Simulation summary

According to r2SCAN meta-GGA, Hf3Ge [P42/n] has a shear modulus of elasticity of 69 GPa and a Young's modulus of 175 GPa.

At the r2SCAN meta-GGA level, CaCeEuYBi₂Au₂O₁₂ [P1] shows a shear modulus of elasticity of 38 GPa and a Young's modulus of 102 GPa.

At the r2SCAN meta-GGA level, NbFeCoIr [Pmmm] shows a shear modulus of elasticity of 99.1 GPa, a Young's modulus of 259 GPa, a Poisson ratio (ν) of 0.30, a theoretical density of 12.3 g/cm3, a bulk modulus B of 213 GPa and an elastic anisotropy index Aᵁ of 0.94.

According to r2SCAN meta-GGA, FeNi₄Rh [Amm2] has a shear modulus of elasticity of 86.1 GPa, a Young's modulus of 229 GPa, a Poisson ratio (ν) of 0.33, a theoretical density of 9.56 g/cm3, a bulk modulus B of 220 GPa and an elastic anisotropy index Aᵁ of 0.24.

According to r2SCAN meta-GGA, Y₄TaN₅ [I4] has a shear modulus of elasticity of 130 GPa and a Young's modulus of 309 GPa.

According to r2SCAN meta-GGA, LaPtAl₃ [I4mm] has a shear modulus of elasticity of 49 GPa and a Young's modulus of 126 GPa.

According to r2SCAN meta-GGA, TiCu₄Zn [Pmmm] has a shear modulus of elasticity of 47.5 GPa, a Young's modulus of 128 GPa, a Poisson ratio (ν) of 0.35, a theoretical density of 8.07 g/cm3, a bulk modulus B of 144 GPa and an elastic anisotropy index Aᵁ of 3.1.

According to r²SCAN+rVV10, Sr₂In₃Bi₃ [Pmmm] has a shear modulus of elasticity of 18.1 GPa, a Young's modulus of 47.2 GPa, a Poisson ratio (ν) of 0.31, a theoretical density of 7.92 g/cm3, a bulk modulus B of 40.5 GPa and an elastic anisotropy index Aᵁ of 0.40.

According to r2SCAN meta-GGA, TbCr₄Al₈ [I4/mmm] has a shear modulus of elasticity of 86 GPa and a Young's modulus of 200 GPa.

According to r²SCAN+rVV10, Sr₅Bi₂O₂ [P4/mmm] has a shear modulus of elasticity of 27.7 GPa, a Young's modulus of 69.6 GPa, a Poisson ratio (ν) of 0.26, a theoretical density of 5.75 g/cm3, a bulk modulus B of 47.5 GPa and an elastic anisotropy index Aᵁ of 0.84.

At the r²SCAN+rVV10 level, Si3O4N2H2 [I-42m] shows a shear modulus of elasticity of 28 GPa and a Young's modulus of 61 GPa.

At the r²SCAN+rVV10 level, CsAg3Se2 [C2/m] shows a shear modulus of elasticity of 14.4 GPa, a Young's modulus of 38.2 GPa, a Poisson ratio (ν) of 0.32, a theoretical density of 6.65 g/cm3, a bulk modulus B of 35.8 GPa and an elastic anisotropy index Aᵁ of 1.2.